formula; symmetry; case; functional; remark; result
SrB2C2; I4/mcm, tetragonal; -; r2SCAN; -; "high-frequency dielectric constant 11.7; ionic dielectric constant 6.10; optical refractive index 3.42; Δn 1.103; normal-incidence reflectance below the band gap 0.300; optical polarizability 11.0 Å³ per formula unit"
KZn4SbO7; P6_3mc, hexagonal; -; r2SCAN shifted to the HSE06 gap; -; "refractive index n (λ → ∞) 1.90; high-frequency dielectric constant 3.60; refractive index n (λ = 589 nm) 1.96; double refraction at long wavelengths 0.008; birefringence (λ = 589 nm) 0.010; Abbe value 15"
beta-chromium arsenate; -; -; Meep, on r2SCAN with the gap of HSE06; -; "polarization contrast ratio of the wire grid at a wavelength of 365 nm 0.0 dB; transmittance of the wire-grid polarizer at 365 nm 96 %"
Pm2UO6; Immm, orthorhombic; -; r2SCAN shifted to the HSE06 gap; 4f levels left out; "direct absorption onset at α = 1 μm⁻¹ 3.70 eV; computed onset energy in excess of the band gap E_g 0.57 eV; direct absorption onset at α = 10 μm⁻¹ 3.95 eV; linear absorption coefficient (direct transitions, 589 nm) 0.00 per μm; maximum theoretical PV efficiency for a 0.5-micrometer-thick absorber (direct absorption only) 0.9 %"
Hf6PtSb2; P-62m, hexagonal; -; r2SCAN; -; EFG asymmetry parameter η at the Sb site 0.00
Y2Be2GeO7; P-42_1m, tetragonal; -; r2SCAN; -; "mass density 4.83 g/cm³; energy relative to competing phases -20 meV atom⁻¹; energy of cohesion 6.43 eV per atom"
non-crystalline As-S-Ge (35 at.% S and 26 at.% Ge, balance As); -; -; r2SCAN+rVV10; "a learned potential made the glass; this method failed its lab check; its conductivities tend to be low"; Allen–Feldman thermal conductivity κ_AF at T = 600 K 0.204 W/(m K)
Tl2Bi2USe6; C2/m, monoclinic; -; r2SCAN+rVV10; -; net magnetic moment μ 0.0 μB per atom
K3NpO2F5; I4_1/a, tetragonal; -; r2SCAN+U; -; "abs(m_spin) on Np (SOC) 0.72 μB; total spin magnetic moment with spin-orbit coupling 0.91 μB per formula unit"
Sc2Mg2Ag; I4/mmm; -; r2SCAN; -; "principal EFG component V_zz at the Sc site 0.06 ×10²¹ V/m²; EFG asymmetry parameter η at the Sc site 0.00; abs(C_Q) for Sc 0.343 MHz; highest zero-field quadrupole resonance frequency of the Sc nuclei 0.074 MHz; principal EFG component V_zz at the Mg site -0.11 ×10²¹ V/m²; EFG asymmetry parameter η at the Mg site 0.00"
Sc5PtAu4 (101); P4/mmm, tetragonal; 13.2 Å film; r2SCAN+SOC; doubtful: it includes the strain energy of another functional's geometry; surface energy per unit area 1.5 J/m2
K2SrPbSi2O7; P3, trigonal; -; r2SCAN; doubtful; m_h* (harmonic average over directions) 6.390 mₑ